| Crystal | Symmetry | System | Functional | Remark | Result |
|---|---|---|---|---|---|
| Ac3Si2S8I | C2/c | Ac vacancy, site 8f at 0.2 0.38 0.68 | r2SCAN+rVV10 with HSE06 band edges | further charges may be stable | E_ZPL (electron capture, initial charge -2) 2.34 eV; lattice reorganization energy λ (e⁻ capture, initial q = -2) 0.83 eV; ⟨ħω⟩ (e⁻ capture, initial q = -2) 35 meV; lower-bound estimate of the Huang–Rhys parameter S for electron trapping in charge state -2 23.5; classical barrier for electron capture by multiphonon emission at a center of charge -2 0.70 eV; emission peak energy for radiative electron capture in charge state -2 1.52 eV |
| ScPdSb(110)/copper gallium sulfide (110) interface | - | - | r2SCAN+rVV10 | - | work of separation 1.15 J m-2; shortest distance across the interface 2.40 angstrom; interface dipole potential step ΔV -0.840 eV |
| monoclinic Pa1 Rb2 S6 Sc2 | C2/m, monoclinic | - | r2SCAN+rVV10 | - | spin splitting between the valence band edges 2.23 eV; spin splitting between the conduction band edges 0.09 eV |
| monoclinic C11H8BrHgI2N3O | C2/m, monoclinic | - | r2SCAN+rVV10 | - | principal component of the electric field gradient at the oxygen site -15.5 ×10²¹ V/m²; modulus of the oxygen nuclear quadrupole coupling e²Qq/h 9.57 MHz; highest O NQR frequency 2.87 MHz; principal component of the electric field gradient at the bromine site 73.8 ×10²¹ V/m²; asymmetry parameter η of the Br EFG tensor 0.03 |
| monoclinic As2 Ge1 Pd8 | C2/m, monoclinic | - | DFT (r2SCAN) | - | stiffness matrix element C46 4.2 GPa |
| monoclinic Ga4 S1 Se3 | Cm, monoclinic | shear strain of +2.25% between the [010] and [100] directions | r2SCAN+D3(BJ) | doubtful | CBM effective mass 0.39 mₑ |
| tetragonal C1 Hf3 N2 V1 | I4mm, tetragonal | - | DFT-PBEsol | - | electronic density of states near the Fermi level (within about 0.2 eV) 0.474 states/eV per atom; polycrystalline shear modulus in the Voigt-Reuss-Hill approximation 125.5 GPa; polycrystalline Young's modulus (Hill) 318.4 GPa; elastic modulus C11 414.0 GPa; elastic modulus C12 154.5 GPa; elastic modulus C13 116.1 GPa |
| Lu2PtSi | Amm2 | - | DFT (r2SCAN) | - | number of electrons in occupied 3p states per Si atom 3.2; Si 3p-band center vs. EF (occupied states) -2.57 eV |
| rhombohedral Co1 H6 La1 | R-3m, rhombohedral | -1.5% biaxial strain parallel to (0001), zero out-of-plane strain | HSE06+BSE | doubtful | binding energy Eb of the lowest-energy direct exciton 0.625 eV; n_BSE(589 nm) 2.760 |
| CsTlGeCl5Br | Imm2 | - | DFT-PBEsol | doubtful | hole effective mass mh* harmonically averaged over directions 1.249 mₑ |
| L21 Pd2MnAl | - | - | DFT (r2SCAN) | - | shear elastic modulus 40 GPa; E-modulus 109 GPa |
| LuTiO3 perovskite | - | - | r2SCAN+U and HSE06 | - | static k value 19.8 |